monoclinic Co2PdPt [C2/m, monoclinic] by LDA (remark: another spin order may be lower) => magnetic moment 4.20 μB per formula unit
trigonal Ga2InNi6Mn3 [P-3m1, trigonal] by PBEsol (remark: another spin order may be lower) => net magnetic moment 12.14 μB per formula unit
orthorhombic Ag2Cu3Ni6Ir [Immm, orthorhombic] by r²SCAN (remark: another spin order may be lower) => net moment 3.98 μB/formula unit
hexagonal Al14Th6Y2KTe2 [P-6m2, hexagonal] by r²SCAN => magnetic moment 0.00 μB/formula unit
tetragonal NbGdO4 [I41/amd, tetragonal] by HSE06 (remark: other calculations of this phase find no net moment) => total spin moment per formula unit 7.00 μB
delafossite AgAlO2 [R-3m] by r²SCAN => net moment per formula unit 0.00 μB
orthorhombic Ni4TmGe [Cmmm, orthorhombic] by r²SCAN (remark: 4f moments left out) => magnetic moment 0.00 μB per formula unit
orthorhombic PdHfSi [Pnma, orthorhombic] by r²SCAN => magnetic moment 0.00 μB/formula unit
trigonal RuAgCs2Cl6 [P-3m1, trigonal] by r²SCAN+rVV10 => magnetic moment 1.0 μB/formula unit
orthorhombic Sc2CuKTe4 [Cmcm, orthorhombic] by HSE06 => net moment 0.00 μB/formula unit
MgHg2Cd2Te5 [I-4m2] by r²SCAN => magnetic moment per formula unit 0.00 μB
cubic BiLi3 [Fm-3m, cubic] by r²SCAN => magnetic moment per formula unit 0.00 μB
monoclinic Zn2Ba3Sb4 [C2/m, monoclinic] by r²SCAN+rVV10 => total magnetic moment 0.00 μB/formula unit
orthorhombic TiGd2O5 [Pnma, orthorhombic] by r²SCAN (remark: the magnetic order is undecided) => magnetic moment per formula unit 0.00 μB
trigonal FeMn8Nb3 [P3m1, trigonal] by r²SCAN => magnetic moment per formula unit 0.00 μB
rhombohedral CoFeSi2 [R3, rhombohedral] by r²SCAN => magnetic moment per formula unit 1.0 μB
monoclinic RhCuAg2Co2 [C2/m, monoclinic] by HSEsol (remark: another spin order may be lower) => total spin moment 5.09 μB per formula unit
triclinic GaPdAg3O4 [P-1, triclinic] by r²SCAN => magnetic moment per formula unit 0.00 μB
Si2(CN2)N2 [P42/m] by r²SCAN => magnetic moment per formula unit 0.00 μB
orthorhombic TiRbCl4 [Cmc21, orthorhombic] by r²SCAN+U+rVV10 => net moment per formula unit 0.00 μB
tetragonal InGe2Sb [I-42d, tetragonal] by r²SCAN+rVV10 => total magnetic moment 0.00 μB per formula unit
rhombohedral ZnLi4N2 [R-3m, rhombohedral] by HSE06 => total magnetic moment per formula unit 0.00 μ_B
tetragonal GaNiPdMn [I-4m2, tetragonal] by MGGAC (remark: another spin order may be lower) => net magnetic moment 4.59 μB per formula unit
tetragonal Al3NiMn2 [P4/mmm, tetragonal] by HSE06 (remark: other calculations of this phase find no net moment) => magnetic moment per formula unit 6.70 μB
NdZn4SbAs3 [R3m] by r²SCAN (remark: 4f moments left out) => magnetic moment 0.00 μB per formula unit
hexagonal FeGe [P6/mmm, hexagonal] by r²SCAN (remark: the magnetic order is undecided) => net magnetic moment 0.00 μB/formula unit
orthorhombic CdCu2Nd2 [Cmmm, orthorhombic] by PBEsol+SOC (remark: other calculations of this phase find no net moment) => net moment 7.32 μB/formula unit
tetragonal Co2HoGe2 [I4/mmm, tetragonal] by r²SCAN (remark: 4f moments left out) => magnetic moment 0.00 μB/formula unit
monoclinic IrBi4I3 [C2/m, monoclinic] by r²SCAN+rVV10 => net moment 0.00 μB/formula unit
monoclinic Mo2LuLiO8 [C2/m, monoclinic] by r²SCANh => net magnetic moment 0.00 μB per formula unit
Y2NiSi3 [Fddd] by PBEsol => net magnetic moment 0.00 μB per formula unit
triclinic MnVB2O6 [P-1, triclinic] by r²SCAN+U => total magnetic moment 0.00 μB per formula unit